With r2SCAN+U, we obtain for Gd2CuMnO6 (space group P21/c) (remark: the magnetic order is undecided) a total magnetic moment of 17.0 μB per formula unit.

With DFT (PBEsol), we obtain for iron palladium (space group Pm-3m) (remark: not the ground state) a total magnetic moment of 3.40 μB per formula unit.

Calculations on KLi2SrH6 (space group Fm-3m) with r2SCAN meta-GGA yield a total magnetic moment of 0.00 μB per formula unit.

Calculations on Cu2RhTi3 (space group P4/mmm) with DFT (PBEsol) (remark: another spin order may be lower) yield a total magnetic moment of 0.91 μB per formula unit.

Calculations on Gd2Pd4SiGe3 (space group Amm2) with DFT (PBEsol) (remark: another spin order may be lower) yield a total magnetic moment of 14.12 μB per formula unit.

Calculations on Pd2TiO6 (space group P2/m) with r2SCANh yield a total magnetic moment of 0.00 μB per formula unit.

Calculations on Hf2GeC MAX phase with r2SCAN meta-GGA yield a total magnetic moment of 0.00 μB per formula unit.

With HSE06 hybrid DFT, we obtain for cubic antiperovskite Ca3SbN a total magnetic moment of 0.00 μB per formula unit.

Calculations on BaNb6S8 (space group P-3) with r2SCAN+rVV10 yield a total magnetic moment of 0.19 μB per formula unit.

Calculations on Th2Pd2Sb (space group P4/mbm) with r2SCAN meta-GGA yield a total magnetic moment of 0.00 μB per formula unit.

With r2SCAN meta-GGA, we obtain for Li2MgPb (space group Fm-3m) a total magnetic moment of 0.00 μB per formula unit.

With r2SCAN meta-GGA, we obtain for Ta11TcGe24 (space group Pmmm) a total magnetic moment of 0.00 μB per formula unit.

Calculations on MnIr2 (space group P-3m1) with r2SCAN meta-GGA yield a total magnetic moment of 0.00 μB per formula unit.

Calculations on CaPd5 (space group P6/mmm) with r2SCAN meta-GGA yield a total magnetic moment of 0.00 μB per formula unit.

Calculations on huebnerite manganese(II) tungstate with PBE0 (remark: in its own antiferromagnetic order) yield a total magnetic moment of 0.00 μB per formula unit.

Calculations on Ti17CrAl6 (space group Amm2) with r2SCAN meta-GGA yield a total magnetic moment of 0.00 μB per formula unit.